Simulation summary

| Crystal | Space group | Functional | Remark | Result |
|---|---|---|---|---|
| GaAl3Sb3As | #6 | PET-OMAD-S (machine-learned potential) | - | cell volume 219.1 Å³; number of atoms in the cell 8; volume per atom 27.39 Å³ |
| NbZrCN | #160 | MS1 | - | cell volume (hexagonal axes) 140.4 Å³; number of atoms in the cell 12 |
| LiSbSe2 | #59 | PET-OMat-S (machine-learned potential) | - | cell volume 188.6 Å³; number of formula units Z 2; volume per atom 23.57 Å³ |
| Sc4Pb2CN2 | #164 | r2SCAN meta-GGA | - | cell volume 156.6 Å³; number of formula units Z 1; volume per atom 17.40 Å³ |
| TiWS3Se | #160 | rVV10 | - | cell volume (hexagonal axes) 354.3 Å³; number of atoms in the cell 18 |
| Sc | #229 | rVV10 | - | cell volume 48.84 Å³; number of atoms in the cell 2 |
| Sn4ZnTe5 (tin zinc telluride) | #139 | PET-OMAD-S (machine-learned potential) | - | cell volume (Z = 2) 586.6 Å³ |
| Al2Ge2O7 | #1 | GGA-PBEsol | - | cell volume (11 atoms) 109.2 Å³ |
| LuNiGe (lutetium nickel germanide) | #62 | GGA-PBE | - | cell volume 202.7 Å³; number of formula units Z 4 |
| CsLi2TaS4 (cesium lithium tantalum sulfide) | #121 | PET-MAD-S 1.6 (machine-learned potential) | - | cell volume (Z = 2) 423.6 Å³ |
| TaSn3SSe7 | Pm | r²SCAN+D3(BJ) | - | cell volume 306.6 Å³; number of atoms in the cell 12; volume per atom 25.55 Å³ |
| AgInTeSe | #9 | r²SCAN+rVV10 | - | cell volume 486.2 Å³; number of formula units Z 4 |
| Ag2CdGeSe2S2 | #5 | r²SCAN+rVV10 | - | cell volume 386.2 Å³; number of atoms in the cell 16 |
| SbOCl2Br | #12 | r²SCAN+D3(BJ) | - | cell volume 481.9 Å³; number of formula units Z 4 |
| Sr2Cr3As2O2 | #119 | HSEsol | - | cell volume (18 atoms) 295.4 Å³; volume per atom 16.41 Å³ |
| Co4HfZrGe4 | Cmmm | GGA-PBE | - | cell volume 293.8 Å³; number of atoms in the cell 20; volume per atom 14.69 Å³ |
| Mn3SiTe4 | #121 | PET-OMat-S (machine-learned potential) | not the ground state | cell volume (16 atoms) 508.8 Å³ |
| La3Ga3Al2O12 (lanthanum gallium aluminum oxide) | #230 | r2SCAN meta-GGA | - | cell volume (Z = 8) 1968 Å³; volume per atom 12.30 Å³ |
| BaCaOS | #186 | DFT-LDA | - | cell volume (Z = 2) 194.5 Å³ |
| TlSiP | #160 | r2SCAN meta-GGA | - | cell volume (hexagonal axes) 443.3 Å³; number of formula units Z 6; volume per atom 24.63 Å³ |
| Sc-Nb-Sn compound ScNbSn4 | #22 | GGA-PBE | - | cell volume (Z = 4) 535.1 Å³; volume per atom 22.29 Å³ |
| Os4GeSn3 | #146 | MACE-MPA-0 (machine-learned potential) | - | cell volume (hexagonal axes) 403.3 Å³; number of formula units Z 3 |
| Tl3NSe3 | #160 | r2SCAN meta-GGA | - | cell volume (hexagonal axes) 559.4 Å³; number of atoms in the cell 21 |
| CN2OS2 | #19 | HSE06+D3(BJ) | - | cell volume 424.6 Å³; number of atoms in the cell 24 |
| Sc2ZnSb (scandium zinc antimonide) | #38 | PET-OMAD-S (machine-learned potential) | - | cell volume 166.9 Å³; number of formula units Z 2 |
| Gd-Mg-Rh compound Gd4Mg3Rh2 | #10 | r2SCAN meta-GGA | - | cell volume (9 atoms) 227.0 Å³ |
| CrFe3S6 (chromium iron sulfide) | #148 | GGA-PBEsol | - | cell volume (hexagonal axes) 420.3 Å³; number of formula units Z 3 |
| WTiIr2 | Pmm2 | PET-MAD-S 1.6 (machine-learned potential) | - | cell volume (Z = 1) 59.97 Å³ |
| Mg3CdPt6Si2 (magnesium cadmium platinum silicide) | #160 | GGA-PBEsol | - | cell volume (hexagonal axes, 36 atoms) 577.3 Å³ |
| SiPd | I-4m2 | PET-MAD-S 1.6 (machine-learned potential) | - | cell volume (Z = 2) 61.99 Å³; volume per atom 15.50 Å³ |
| V-Co-Ga compound VCo3Ga2 | #65 | GGA-PBEsol | - | cell volume (12 atoms) 138.2 Å³ |
| YRuP (yttrium ruthenium phosphide) | #189 | PET-OMat-S (machine-learned potential) | - | cell volume (9 atoms) 153.3 Å³ |